Calculated properties

r2SCAN predicts that tetragonal Ba$_2$Mg$_4$Ge$_3$Bi (space group No. 115) has a L* (CIELAB colour) of 73, a CIELAB a* of -1, a CIELAB b* of -7 and a C* value in CIELAB color space of 7.